DFT results

NaTlGa2Te4 (I422)
functional: r2SCAN shifted to the HSE06 gap + spin-orbit coupling
ordinary refractive index at 589 nm: 3.99
nc(589 nm): 4.34

CaZn2 (Imma)
functional: PBE+D3
bulk modulus: 51 GPa

UHg2 (P6/mmm), +1.2% biaxial strain in the (0001) plane
functional: MACE-MPA-0 (machine-learned potential)
lowest zone-center optical phonon frequency (negative if imaginary): 46.79 cm⁻¹

Ta3C (C2/m)
functional: r²SCAN
ΔEf: -0.41 eV atom⁻¹

LiMnIrO6 (C2)
functional: r²SCAN
energy offset ΔE to the next same-spin valence band: 0.08 eV

MgWN2 (P21/m)
functional: r²SCAN
average volume per atom: 10.0 Å3/atom

HfMoNi6 (P-6m2)
functional: r²SCAN
NN Ni–Ni separation: 2.41 Å
first-neighbor distance r(Hf–Ni): 2.55 Å
first-neighbor distance r(Mo–Ni): 2.56 Å

LaRhIn3 (Pnma)
functional: r²SCAN
orbital-resolved DOS at EF for La 5d (eV⁻¹ per La atom): 0.78
orbital-resolved DOS at EF for La 4f (eV⁻¹ per La atom): 0.099
orbital-resolved DOS at EF for Rh 4d (eV⁻¹ per Rh atom): 0.53
orbital-resolved DOS at EF for In 5s (eV⁻¹ per In atom): 0.036
orbital-resolved DOS at EF for In 5p (eV⁻¹ per In atom): 0.32

wurtzite ZnO
functional: r²SCAN
rigidity modulus: 42 GPa
Young's modulus: 115 GPa
experiment: shear modulus = 45.5 GPa (single crystal, 298 K), Young's modulus = 124 GPa (298 K)

LaPd2Al (Pnma)
functional: r²SCAN
number of 5d electrons per lanthanum atom in filled states: 2.1
normalized first moment of the occupied La 5d projected density of states about EF: -2.56 eV
number of 4f electrons per lanthanum atom in filled states: 0.2
normalized first moment of the occupied La 4f projected density of states about EF: -2.18 eV
number of 4d electrons per palladium atom in filled states: 9.3
normalized first moment of the occupied Pd 4d projected density of states about EF: -3.36 eV

In13P11S3 (P3)
functional: a photovoltaic cell's simulation (drift-diffusion, with HSE06's gap and AMSET on r2SCAN's bands)
PV cell efficiency (lamp illumination): 5.2 %
fill factor under lamp illumination: 55 %
short-circuit current density Jsc normalized to lamp irradiance: 395 mA/W
open-circuit photovoltage under lamp light: 0.24 V

LaPt2CuZn (I-4m2)
functional: r²SCAN
ΔEf: -0.77 eV atom⁻¹